First-principles data

Ca$_2$RuC$_4$N$_4$ (P-1); DFT (r2SCAN); formation energy: -0.46 eV per atom
LiBO$_2$ (P4$_1$2$_1$2); hybrid DFT (HSE06); net magnetic moment μ: 0.00 Bohr magnetons per atom
FeCrO$_7$P (P2$_1$); r2SCAN+U; calculated bandgap energy: 2.16 eV
RbPF$_6$ (Cmc2$_1$); DFT (r2SCAN); crystallographic density D$_x$: 2.94 g/cm^3; energy relative to competing phases: 14 meV per atom; crystal binding energy relative to isolated atoms: 4.19 eV per atom
2H-CuAlO2 (P63/mmc); WC; calculated bandgap energy: 1.95 eV
GeSi3 (P3m1), +1.6% biaxial strain in the (0001) plane; DFT (r2SCAN); hole effective mass (harmonic mean over directions): 0.202 mₑ; strain energy E$_s$: 7.222 meV per atom; mean in-plane stress σ$_∥$ (positive = tensile): 3.514 GPa
K$_3$AsS$_4$ (R3c); DFT (r2SCAN); net magnetic moment μ: 0.00 Bohr magnetons per atom
WInO$_3$F$_3$ (R3); G0W0@r2SCAN, before the exciton; calculated G0W0 band gap without excitonic effects: 6.55 eV
ordered HgS$_{0.125}$Te$_{0.875}$ (Pmmm); optB88-vdW; formation energy: -0.16 eV per atom
LuOBr (P4/nmm); hybrid DFT (HSE06); calculated bandgap energy: 5.58 eV
Nb$_2$Si$_2$C$_3$ (I4/mmm); SevenNet-0 (machine-learned potential); softest optical mode frequency at q = 0 (negative if unstable): -405.0 cm-1
BeLi$_2$O$_2$ (Iba2); DFT (r2SCAN); crystallographic density D$_x$: 2.38 g/cm^3; energy relative to competing phases: 37 meV per atom; crystal binding energy relative to isolated atoms: 4.88 eV per atom
CuMo (P4/mmm), using the AuCu cell parameters; DFT (PBEsol); in-plane ρλ product: 6.110 10⁻¹⁶ Ω m²; ρλ figure of merit for c-axis transport: 12.39 10⁻¹⁶ Ω m²
NaNCO (R3m); DFT (r2SCAN); a: 3.561 angstrom; c lattice constant: 15.07 angstrom; crystallographic density D$_x$: 1.956 g/cm^3; average nearest-neighbor distance: 1.504 angstrom; vs observed: a = 3.576, c = 15.1 Å, density 1.937 g/cm³ (F5_1 type)
monoclinic Cd2SeSO8 (#6), (001) biaxial strain, ε = +1%; DFT (PBE); strain energy E$_s$: 0.600 meV per atom; mean in-plane stress σ$_∥$ (positive = tensile): 0.927 GPa
Ac$_2$La$_4$B$_2$N$_7$ (C2/m); r2SCAN+rVV10; net magnetic moment μ: 0.00 Bohr magnetons per atom
RuNbWTa (F-43m); DFT (PBE); density of states within about 0.2 eV of the Fermi energy: 0.500 states/eV per atom; ⟨v$_F$⟩: 3.334 10⁵ m/s
Rb2ZrS3 (Cmcm), gap: HSE06, wavelength: 589, thickness: 500; r2SCAN+rVV10 with independent particles and HSE06's gap, at 589 nm; refractive index n at 589 nm (below the direct band gap): 2.23; double refraction at 589 nm (if that is longer than the direct-gap wavelength): 0.254
stannite-type CdCu$_2$SiTe$_4$; r2SCAN+rVV10; crystallographic density D$_x$: 5.86 g/cm^3; energy relative to competing phases: 6 meV per atom; crystal binding energy relative to isolated atoms: 3.26 eV per atom; vs observed: density 5.8811 g/cm³ (tetragonal, calculated from X-ray cell)
BaHF$_3$ (P4$_2$/mnm); r2SCAN+rVV10; crystallographic density D$_x$: 4.80 g/cm^3; energy relative to competing phases: 82 meV per atom; crystal binding energy relative to isolated atoms: 4.64 eV per atom; vs observed: BaHF3 (phase not stated): density 4.603 g/cm³
Sb$_4$O$_5$Br$_2$ (P2$_1$/c); hybrid DFT (HSE06); calculated E$_g$ (direct): 3.73 eV
Tl2MnSe4 (I-42d); DFT (r2SCAN); net magnetic moment μ: 0.00 Bohr magnetons per atom
AlInPAs (Pmm2), Hg replacing Al, sublattice concentration 1/8; r2SCAN+D4 (remark: doubtful: it includes the strain energy of another functional's geometry); substitution energy: 2.29 eV
Sn$_2$ZnBeSb$_4$ (I-42m); DFT (r2SCAN); net magnetic moment μ: 0.00 Bohr magnetons per atom
KLaTi2O6 (P4/mmm), neutral O vacancy (site 3 of 3), 40-atom cell, from the pure elements; DFT (LDA); formation energy E$_f$: 6.22 eV
MoSeTe (C2/m), isolated sheet, 2L; PET-MAD-S 1.6+D3(BJ) (machine-learned potential); cleaving energy: 0.46 J m-2
EuCoIrAs2 (I-4m2); DFT (r2SCAN); G-modulus: 30 GPa; E: 80 GPa
Sn$_2$IrMn$_5$ (P4/mmm); DFT (r2SCAN); volume per atom: 16.4 Å^3/atom
CsPbI3 (Pm-3m), on the lattice of CsPbBr3; CHGNet 0.3.0 (machine-learned potential) (remark: without LO-TO splitting); top zone-centre optical mode: 137 cm-1
SnBiAu$_2$ (P-6m2); DFT (r2SCAN); crystallographic density D$_x$: 12.21 g/cm^3; average nearest-neighbor distance: 2.851 angstrom; a: 4.487 angstrom; c lattice constant: 5.629 angstrom; mean distance between the bismuth site and the 6 closest atoms: 2.963 angstrom
CoCsO$_3$ (P6$_3$/mmc); r2SCAN+U; formation energy: -1.04 eV per atom
IrLaAsO (P4/nmm); DFT (r2SCAN); crystallographic density D$_x$: 9.65 g/cm^3; energy relative to competing phases: -72 meV per atom; crystal binding energy relative to isolated atoms: 6.24 eV per atom; D(E$_F$): 0.28 per eV per atom